DFT results

| Compound | Symmetry | Theory | Result |
|---|---|---|---|
| HfS3 | P21/m | MACE-MPA-0+D3(BJ) (machine-learned potential) | volume of the conventional unit cell 157.9 Å³; number of atoms in the cell 8 |
| platinum aluminum boride (Pt$_5$Al$_2$B) | Cmmm | DFT (PBE) | cell volume V (Z = 2) 225.9 Å³ |